Simulation summary

Cs₂AgInBr₃Cl₃ (space group Cmmm) / PET-OMAD-S (machine-learned potential) / conventional cell volume: 1234 Å³ / number of atoms in the cell: 40